crystal & space group & method & result \\
\hline
HfTiON$_2$ & I4mm, No. 107 & r²SCAN shifted to the HSE06 gap & long-wavelength index of refraction 2.40; high-frequency dielectric constant 5.76; n at 589 nm 2.62; birefringence in the long-wavelength limit 0.381; birefringence value (Δn) at λ = 589 nm 0.594; photon energy at which the direct absorption coefficient reaches 1 μm⁻¹ 2.54 eV \\
Mn2O(PO4) & C2/c & r²SCAN+U shifted to the HSE06 gap & long-wavelength index of refraction 2.05; high-frequency dielectric constant 4.20; n at 589 nm 2.71; birefringence in the long-wavelength limit 0.515; birefringence value (Δn) at λ = 589 nm 1.756; photon energy at which the direct absorption coefficient reaches 1 μm⁻¹ 1.90 eV \\
HgAl$_4$O$_7$ & C2/c, No. 15 & r²SCAN shifted to the HSE06 gap & long-wavelength index of refraction 1.71; high-frequency dielectric constant 2.93; n at 589 nm 1.74; birefringence in the long-wavelength limit 0.049; birefringence value (Δn) at λ = 589 nm 0.053; Abbe number (ν$_d$) 39 \\
ScPSe2S2 & P-1 & r²SCAN+rVV10 shifted to the HSE06 gap & long-wavelength index of refraction 2.52; high-frequency dielectric constant 6.36; n at 589 nm 2.71; birefringence in the long-wavelength limit 0.272; birefringence value (Δn) at λ = 589 nm 0.366; photon energy at which the direct absorption coefficient reaches 1 μm⁻¹ 2.52 eV \\
Mg3NpO6 & R-3 & r²SCAN shifted to the HSE06 gap & long-wavelength index of refraction 1.92; high-frequency dielectric constant 3.69; n at 589 nm 1.96; birefringence in the long-wavelength limit 0.007; birefringence value (Δn) at λ = 589 nm 0.008; Abbe number (ν$_d$) 33 \\
CeTh$_3$S$_8$ & I4/mmm, No. 139 & r²SCAN shifted to the HSE06 gap & long-wavelength index of refraction 2.80; high-frequency dielectric constant 7.82; n at 589 nm 3.66; birefringence in the long-wavelength limit 0.008; birefringence value (Δn) at λ = 589 nm 0.053; photon energy at which the direct absorption coefficient reaches 1 μm⁻¹ 1.94 eV \\
Tl2PdBrCl3 & Amm2 & r²SCAN+rVV10 shifted to the HSE06 gap & long-wavelength index of refraction 2.04; high-frequency dielectric constant 4.16; n at 589 nm 2.12; birefringence in the long-wavelength limit 0.155; birefringence value (Δn) at λ = 589 nm 0.190; photon energy at which the direct absorption coefficient reaches 1 μm⁻¹ 3.51 eV \\
BaSm$_2$NiO$_5$ & Immm, No. 71 & r²SCAN+U shifted to the HSE06 gap & long-wavelength index of refraction 2.04; high-frequency dielectric constant 4.16; n at 589 nm 2.08; birefringence in the long-wavelength limit 0.040; birefringence value (Δn) at λ = 589 nm 0.043; Abbe number (ν$_d$) 34 \\